hexagonal FeB2 (P6/mmm) by vdW-DF2 -> total spin moment per formula unit 0.63 μB
tetragonal UCu2Si2 (I4/mmm) by DFT-PBEsol -> total spin moment per formula unit 0.00 μB
orthorhombic MnRuP (Pnma) by DFT-r2SCAN -> total spin moment per formula unit 0.00 μB
monoclinic HgTeO3 (P21) by r2SCAN+rVV10 -> total spin moment per formula unit 0.00 μB
Rb2CuCl4 (Cmce) by vdW-DF2 -> total spin moment per formula unit 1.00 μB
rhombohedral MoBe3 (R-3m) by DFT-r2SCAN -> total spin moment per formula unit 0.00 μB
L12 Ni3Fe by SCAN -> total spin moment per formula unit 5.33 μB
CoMg (Pm-3m) by LAK (remark: another spin order may be lower) -> total spin moment per formula unit 1.72 μB
tetragonal IrVO3 (P4/nmm) by r2SCAN+U (remark: the magnetic order is undecided) -> total spin moment per formula unit 0.09 μB
tetragonal LaCoPdSi2 (I-4m2) by DFT-PBEsol (remark: other calculations of this phase find no net moment) -> total spin moment per formula unit 1.19 μB
monoclinic CsSnI2Cl (Cm) by DFT-r2SCAN -> total spin moment per formula unit 0.00 μB
trigonal TaVSn2S6TeSe (P3m1) by DFT-r2SCAN (remark: another spin order may be lower) -> total spin moment per formula unit 1.20 μB
monoclinic WTiV2O8 (Pm) by WC (remark: another spin order may be lower) -> total spin moment per formula unit 3.15 μB
orthorhombic CoNiCu (Imm2) by DFT-PBEsol (remark: another spin order may be lower) -> total spin moment per formula unit 2.28 μB
monoclinic Eu2TiF8 (C2/m) by DFT-r2SCAN -> total spin moment per formula unit 14.00 μB
tetragonal Tl2AuPTe4 (I-42m) by r2SCAN+rVV10 -> total spin moment per formula unit 0.00 μB
tetragonal CrAu2Ni (I-4m2) by DFT-PBEsol -> total spin moment per formula unit 0.00 μB
rhombohedral LuFe2O4 (R-3m) by MS2 (remark: in its own antiferromagnetic order) -> total spin moment per formula unit 0.00 μB
monoclinic Ag7V8O24 (C2) by DFT-r2SCAN (remark: the magnetic order is undecided) -> total spin moment per formula unit 1.00 μB
tetragonal CoIrCuAl (I-4m2) by DFT (LDA) (remark: another spin order may be lower) -> total spin moment per formula unit 1.40 μB
Cs2CrBr6 (Fm-3m) by WC (remark: other calculations of this phase find no net moment) -> total spin moment per formula unit 2.24 μB
cubic ThNiH4 (F-43m) by DFT-r2SCAN -> total spin moment per formula unit 0.00 μB
rhombohedral Cu4AlP2 (R-3m) by r2SCAN+rVV10 -> total spin moment per formula unit 0.00 μB
NaLi2AlF6 (Pna21) by PBE0 -> total spin moment per formula unit 0.00 μB
CdCl2-type NiCl2 by PBE+D3(BJ) (remark: other calculations of this phase find no net moment) -> total spin moment per formula unit 2.00 μB
orthorhombic Sc3Ni4Si4 (Immm) by DFT-r2SCAN -> total spin moment per formula unit 0.00 μB
orthorhombic MoNiPt (Imm2) by DFT-r2SCAN -> total spin moment per formula unit 0.00 μB
tetragonal Sc8C5F3 (P-4m2) by DFT-PBEsol -> total spin moment per formula unit 0.00 μB
InSiTe3 (R-3) by HSE06+D3 -> total spin moment per formula unit 0.00 μB
monoclinic Li3YU2Te6 (C2/m) by r2SCAN+rVV10 -> total spin moment per formula unit 0.00 μB
monoclinic FePt2Ni2 (C2/m) by r2SCAN+rVV10 (remark: another spin order may be lower) -> total spin moment per formula unit 4.82 μB
tetragonal BaSr4Ca11O16 (I4/mmm) by r2SCAN0 -> total spin moment per formula unit 0.00 μB